First-principles data

We ran derived from diffusion Monte Carlo on cohesion (with LDA's fixed nodes) and from the RPA on formation and cohesion (on r2SCAN's orbitals) on Al₂Mg₃Se₆ (No. 146) and found that its RPA underestimation of the cohesive energy is 0.22 eV/atom.
We ran derived from diffusion Monte Carlo on cohesion (with LDA's fixed nodes) and from the RPA on formation and cohesion (on r2SCAN's orbitals) on Ba4MgSi2N6 (Fddd) and found that its RPA underestimation of the cohesive energy is 0.13 eV/atom.